crystal; space group; system; method; remark; result
Ba2TbNbO6; I4/m; holes; r2SCAN + SOC; -; "peak relaxation-time-normalized power factor at 300 K 35 ×10¹⁰ W/(m K² s); peak relaxation-time-normalized power factor at 600 K 55 ×10¹⁰ W/(m K² s); peak relaxation-time-normalized power factor at 900 K 65 ×10¹⁰ W/(m K² s)"
MgBeSn2P4; I-4; holes; HSE06 + SOC; -; peak relaxation-time-normalized power factor at 300 K with S at least 100 μV K⁻¹ in absolute value 13 ×10¹⁰ W/(m K² s)
kermesite (Sb2OS2); -; holes; HSE06 + SOC; -; "peak relaxation-time-normalized power factor at 300 K 6.1 ×10¹⁰ W/(m K² s); peak relaxation-time-normalized power factor at 600 K 11 ×10¹⁰ W/(m K² s); peak relaxation-time-normalized power factor at 900 K 14 ×10¹⁰ W/(m K² s)"
BaTl2; P63/mmc; electrons; HSE06 + SOC; -; "peak relaxation-time-normalized power factor at 300 K 24 ×10¹⁰ W/(m K² s); peak relaxation-time-normalized power factor at 600 K 50 ×10¹⁰ W/(m K² s); peak relaxation-time-normalized power factor at 900 K 62 ×10¹⁰ W/(m K² s)"
Nb2FePtSn2; I-42d; free carriers (electrons); r2SCAN + SOC; The undoped crystal's own electrons and holes change the coefficient by 10 μV/K or more up to 10¹⁸ per cm³ at 600 K and up to 10¹⁹ at 900 K, and the second set's often at heavier doping and lower temperature too. Those values hang on the gap, and on giving electrons and holes the same relaxation time. HSE06 gives these bands a gap of 1.08 eV; "peak relaxation-time-normalized power factor at 300 K 8.2 ×10¹⁰ W/(m K² s); peak relaxation-time-normalized power factor at 600 K 20 ×10¹⁰ W/(m K² s); peak relaxation-time-normalized power factor at 900 K 30 ×10¹⁰ W/(m K² s)"
Y2Be2GeO7; P-421m; holes; HSE06 + SOC; -; "peak relaxation-time-normalized power factor at 300 K 18 ×10¹⁰ W/(m K² s); peak relaxation-time-normalized power factor at 600 K 20 ×10¹⁰ W/(m K² s); peak relaxation-time-normalized power factor at 900 K 20 ×10¹⁰ W/(m K² s)"
NaSn(C2O4)F·H2O; P-1; holes; r2SCAN + SOC; -; "peak relaxation-time-normalized power factor at 300 K 7.2 ×10¹⁰ W/(m K² s); peak relaxation-time-normalized power factor at 600 K 12 ×10¹⁰ W/(m K² s); peak relaxation-time-normalized power factor at 900 K 14 ×10¹⁰ W/(m K² s)"
CaCdPb; P-62m; holes; r2SCAN + SOC; The undoped crystal's own electrons and holes change the coefficient by 10 μV/K or more up to 10²⁰ per cm³ at 300 K, up to 10²¹ at 600 K and up to 10²¹ at 900 K, and the second set's often at heavier doping and lower temperature too. Those values, of which some even have their sign reversed, hang on the overlap, and on giving electrons and holes the same relaxation time. r2SCAN can close a real gap. HSE06 gives these bands no gap; peak relaxation-time-normalized power factor at 300 K 0.026 ×10¹⁰ W/(m K² s)
Ca3WO6; R-3; holes; r2SCAN + SOC; The holes are so heavy that they may hop rather than move in bands, which the calculation assumes; "peak relaxation-time-normalized power factor at 300 K 16 ×10¹⁰ W/(m K² s); peak relaxation-time-normalized power factor at 600 K 21 ×10¹⁰ W/(m K² s); peak relaxation-time-normalized power factor at 900 K 20 ×10¹⁰ W/(m K² s)"
TlSb4F13; I-4; electrons; HSE06 + SOC; -; "peak relaxation-time-normalized power factor at 300 K 6.6 ×10¹⁰ W/(m K² s); peak relaxation-time-normalized power factor at 600 K 15 ×10¹⁰ W/(m K² s); peak relaxation-time-normalized power factor at 900 K 19 ×10¹⁰ W/(m K² s)"
BaMgF4; Cmcm; holes; HSE06 + SOC; The holes are so heavy that they may hop rather than move in bands, which the calculation assumes; "peak relaxation-time-normalized power factor at 300 K 15 ×10¹⁰ W/(m K² s); peak relaxation-time-normalized power factor at 600 K 19 ×10¹⁰ W/(m K² s); peak relaxation-time-normalized power factor at 900 K 21 ×10¹⁰ W/(m K² s)"
TiPtSi; F-43m; holes; r2SCAN + SOC; The undoped crystal's own electrons and holes change the coefficient by 10 μV/K or more up to 10¹⁹ per cm³ at 900 K, and the second set's often at heavier doping and lower temperature too. Those values hang on the gap, and on giving electrons and holes the same relaxation time. HSE06 gives these bands a gap of 1.55 eV; "peak relaxation-time-normalized power factor at 300 K 12 ×10¹⁰ W/(m K² s); peak relaxation-time-normalized power factor at 600 K 33 ×10¹⁰ W/(m K² s); peak relaxation-time-normalized power factor at 900 K 58 ×10¹⁰ W/(m K² s)"
HfZr3S8; R-3m; electrons; HSE06 + SOC; -; "peak relaxation-time-normalized power factor at 300 K 13 ×10¹⁰ W/(m K² s); peak relaxation-time-normalized power factor at 600 K 38 ×10¹⁰ W/(m K² s); peak relaxation-time-normalized power factor at 900 K 67 ×10¹⁰ W/(m K² s)"
LiBaB3S6; Cc; free carriers (electrons); HSE06 + SOC; -; "peak relaxation-time-normalized power factor at 300 K 10 ×10¹⁰ W/(m K² s); peak relaxation-time-normalized power factor at 600 K 11 ×10¹⁰ W/(m K² s); peak relaxation-time-normalized power factor at 900 K 9.7 ×10¹⁰ W/(m K² s)"
MoSeS; P-6m2; free carriers (electrons); HSE06 + SOC; -; "peak relaxation-time-normalized power factor at 300 K 8.7 ×10¹⁰ W/(m K² s); peak relaxation-time-normalized power factor at 600 K 16 ×10¹⁰ W/(m K² s); peak relaxation-time-normalized power factor at 900 K 23 ×10¹⁰ W/(m K² s)"
Ga2SbAs; I-42d; holes; HSE06 + SOC; -; "peak relaxation-time-normalized power factor at 300 K with S at least 100 μV K⁻¹ in absolute value 4.7 ×10¹⁰ W/(m K² s); peak relaxation-time-normalized power factor at 600 K with S at least 100 μV K⁻¹ in absolute value 17 ×10¹⁰ W/(m K² s); peak relaxation-time-normalized power factor at 900 K with S at least 100 μV K⁻¹ in absolute value 39 ×10¹⁰ W/(m K² s)"